Q: What does DFT-r2SCAN give for NdRbP4O12 in C2/c?
A: The highest phonon frequency is 1350 cm-1, the mean phonon frequency is 502 cm-1, the Debye temperature of the mean phonon frequency is 964 K, the widest phonon gap is 102 cm-1, the zero point energy is 93.5 meV/atom and the isochoric specific heat at 298 K is 0.532 J/(g K).

Task: estimate the DFT-r2SCAN result for Ag4CuF7 in C2/m (remark: has imaginary modes; may be too low, without LO-TO splitting).
Answer: highest phonon frequency 551 cm-1